Calculated properties

3C-SiC, Mo diffusing interstitially, neutral charge state; RPA+ on HSE06's orbitals (remark: this method missed its lab check); migration energy barrier for 3D percolation 2.67 eV
zinc-blende GaP, Sb diffusing interstitially, 1+ charge state; HSE06; migration energy barrier for 3D percolation 1.25 eV
Ti [P63/mmc], Ni migration by the vacancy mechanism, hcp, on Ti's site, paired with a vacancy of Ti; r²SCAN; barrier to migration along the (0 0 1) plane 0.83 eV; peak energy of the highest guest-atom jump 0.83 eV; upper bound for the barrier height of long-range 3-D migration 0.94 eV; activation energy for diffusion 3.09 eV; vacancy formation energy 2.34 eV; Eb(sol–vac) (attraction positive) 0.09 eV; vs lab value: Ti (β, Im-3m): activation energy of diffusion = 29.6 kcal/mol (for Ni)
diamond-cubic Ge [Fd-3m, cubic], Pd diffusing interstitially, neutral charge state; HSE06; migration energy (Em) for three-dimensional transport 0.04 eV
zinc-blende BAs, vacancy-mediated S diffusion on the As sublattice, neutral charge state; RPA+ on r²SCAN's orbitals (remark: In r2SCAN the search met a form with two or more host atoms on other elements' sites, 4.0 eV under the path's top; The program warned of excitonic_instability at the lowest form or on the highest hop, so an electronic state may not be the lowest; At the highest saddle the closed shell isn't the lowest electronic state; r2SCAN's gap at that k-point is only 0.37 eV in one structure, and the RPA is unsure at small gaps; r2SCAN's own value at that k-point differs by 0.62 eV from that with the cell's usual sampling, so the defect's levels disperse or its state differs; this method missed its lab check); migration energy barrier for 3D percolation 6.02 eV
ZrO2 [P42/nmc], B migration by the interstitial mechanism, tetragonal, charge +3; r²SCAN (remark: With this defect the whole of the smaller supercell can distort from the tetragonal structure, and fall in r2SCAN by 0.2 eV); barrier to migration along the (0 0 1) plane 1.14 eV; upper bound for the barrier height of long-range 3-D migration 1.94 eV
CdTe, Mg migration by the interstitial mechanism, zinc-blende, charge +2; r²SCAN (remark: this method missed its lab check); migration energy barrier for 3D percolation 0.60 eV
zinc-blende CdSe, Cd vacancy migration, ion charge: 2, path: the easiest; r²SCAN+rVV10 on a learned potential's paths; E_mig 0.86 eV
GaN [P63mc], As migration by the vacancy mechanism, wurtzite, on N's site, paired with a vacancy of N, charge +1; r²SCAN; migration energy (Em) for three-dimensional transport 4.38 eV; peak energy of the highest guest-atom jump 3.10 eV
HfSiO4 [I41/amd], Br migration by the interstitial mechanism, zircon-type, charge -1; HSE06 (remark: In r2SCAN a form with the displaced host atom further from the guest, or the host further rearranged, lies up to 1.1 eV below the lowest compact form); migration barrier along [0 0 1] 0.19 eV
fcc Pt [Fm-3m, cubic], vacancy-mediated Pd diffusion on the Pt sublattice; r²SCAN; migration energy (Em) for three-dimensional transport 1.18 eV; peak energy of the highest guest-atom jump 1.03 eV; activation energy for diffusion 1.80 eV; vacancy formation energy 0.58 eV; Eb(sol–vac) (attraction positive) -0.03 eV
BN, As migration by the interstitial mechanism, zinc-blende, charge -1; HSE06 (remark: this method missed its lab check); migration energy barrier for 3D percolation 6.89 eV
CsCl-type AlRu, Al diffusing interstitially, path: the easiest; r²SCAN on a learned potential's paths; E_mig 0.09 eV
monoclinic HfO₂, O vacancy migration, 2+ charge state; CCSD(T) embedded in RPA+ (remark: not checked against measurements); migration barrier for the third-shortest hop (2.65 Å) 0.94 eV
hexagonal La₂O₃, C diffusing interstitially, 2- charge state; r²SCAN (remark: this method missed its lab check); hopping barrier within the (0 0 1) plane 1.96 eV
Ga2O3 [C2/m], Cl migration by the interstitial mechanism, β-phase, charge -1; r²SCAN; migration barrier along [0 1 0] 0.21 eV; (2 0 -1) in-plane migration barrier (upper bound) 2.34 eV; upper bound for the barrier height of long-range 3-D migration 2.44 eV
MgO [Fm-3m], Sn migration by the interstitial mechanism, rock-salt, charge +2; HSE06; migration energy (Em) for three-dimensional transport 1.76 eV
GeO2, Cl migration by the interstitial mechanism, α-quartz, charge -1; RPA+ on r²SCAN's orbitals (remark: this method missed its lab check); migration barrier along [0 0 1] 0.16 eV
zinc-blende AlAs [F-43m, cubic], F diffusing interstitially, 1- charge state; r²SCAN; migration energy (Em) for three-dimensional transport 1.40 eV
GaIn₃O₆ [R-3, rhombohedral], O vacancy migration, ion charge: -2, path: the easiest; HSE06 on a learned potential's paths (remark: In the semilocal functional, the barrier in all three directions came out 0.08 eV below that of the easiest path, which can't be so. The two calculations differ in their size corrections or in the hops that they took to DFT, and both are that unsure. HSE06's barrier rests on the same search, and may be as unsure); E_mig 0.82 eV
diamond-cubic Si [Fd-3m, cubic], vacancy-mediated B diffusion on the Si sublattice, 1- charge state, unpaired electrons: 2; r²SCAN; migration energy (Em) for three-dimensional transport 2.23 eV; peak energy of the highest guest-atom jump 2.23 eV
BaSr3Ti4O12 [P4/mmm], O migration by the vacancy mechanism, charge: -2, path: the easiest; HSE06 on a learned potential's paths; E_mig 0.58 eV
bixbyite In2O3 [Ia-3], In migration by the vacancy mechanism, charge: 3, path: the easiest; HSE06 on a learned potential's paths; E_mig 2.02 eV
Au [Fm-3m, cubic], Au vacancy migration, path: the easiest; r²SCAN on a learned potential's paths; E_mig 0.53 eV
ZrCaGeO₅ [P-1, triclinic], Ca vacancy migration, ion charge: 2, path: the easiest; r²SCAN on a learned potential's paths; E_mig 2.18 eV
wurtzite BeO [P6₃mc, hexagonal], Au diffusing interstitially, 1- charge state; r²SCAN (remark: In r2SCAN a form with the displaced host atom further from the guest, or the host further rearranged, lies up to 0.3 eV below the lowest compact form); barrier to migration along the (0 0 1) plane 1.32 eV; upper bound for the barrier height of long-range 3-D migration 1.72 eV
anatase TiO₂, Cu diffusing interstitially, 2+ charge state, unpaired electrons: 1; RPA+ on r²SCAN's orbitals (remark: this method missed its lab check); migration energy barrier for 3D percolation 0.96 eV